Simulation summary

cubic AuCuSc2 in #225
functional: r2SCAN
mean Bader charge on scandium atoms: 1.59 e
mean Bader charge on copper atoms: -1.11 e
mean Bader charge on gold atoms: -2.08 e

triclinic C9H11FN6O2 in #2
functional: r2SCAN+rVV10
mean Bader charge on carbon atoms: 0.87 e
mean Bader charge on hydrogen atoms: 0.31 e
mean Bader charge on oxygen atoms: -1.27 e
mean Bader charge on nitrogen atoms: -1.34 e
mean Bader charge on fluorine atoms: -0.69 e

tetragonal CaGa2Sc in #123
functional: r2SCAN
mean Bader charge on calcium atoms: 1.29 e
mean Bader charge on scandium atoms: 1.41 e
mean Bader charge on gallium atoms: -1.35 e

rhombohedral Ag2Pt7Y3 in #166
functional: r2SCAN
mean Bader charge on yttrium atoms: 1.83 e
mean Bader charge on platinum atoms: -0.74 e
mean Bader charge on silver atoms: -0.14 e